Formula; Symmetry; Method; Result
α-PdCl2; Pnnm; r²SCAN+rVV10; "conventional cell volume 134.6 Å³; number of formula units Z 2"
NaRuO4; I41/a; r²SCAN; "conventional cell volume (24 atoms) 322.3 Å³; volume per atom 13.43 Å³"
HfMnB₄; Pbam, No. 55; r²SCAN; "conventional cell volume 210.0 Å³; number of atoms in the cell 24; volume per atom 8.750 Å³"
NbRu₅C₄; P4/mmm, No. 123; HSE; "conventional cell volume 106.4 Å³; number of atoms in the cell 10"
Ti4Ta4TeSe3; I4mm; rVV10; "conventional cell volume 479.6 Å³; number of atoms in the cell 24; volume per atom 19.98 Å³"
Zr₂Fe₃Al; P6₃/mmc, No. 194; r²SCAN; conventional cell volume (Z = 2) 183.4 Å³
cubic GaAs; -; LDA; conventional cell volume (8 atoms) 180.2 Å³
Cs3AgSe2; R-3c; r²SCAN; conventional cell volume (hexagonal axes, Z = 6) 1626 Å³